formula	space group	theory	result
TaCoCu4	F-43m	EAM (force field)	conventional cell volume (Z = 4) 301.8 Å³
CaSSn2SrTe3	Pm, No. 6	vdW-DF2	unit cell volume (8 atoms) 288.0 Å³
chalcopyrite As2CdSn	I-42d, No. 122	HSE06+D3	volume of the unit cell 434.1 Å³; number of atoms in the cell 16
lonsdaleite Ge	-	DFT-PBEsol	unit cell volume (4 atoms) 91.77 Å³
Nb3Ta2W	R-3m, No. 166	PET-OMat-S (machine-learned potential)	unit cell volume (hexagonal axes, 18 atoms) 335.0 Å³
cubic InN	-	SevenNet-l3i5 (machine-learned potential)	unit-cell volume 129.5 Å³; number of formula units Z 4
BiCs3SrTe3Zr	P21/c, No. 14	DFT (r2SCAN)	volume of the unit cell (Z = 4) 1768 Å³; volume per atom 49.10 Å³
AgSn	P3m1, No. 156	DFT (LDA)	volume of the unit cell (4 atoms) 83.35 Å³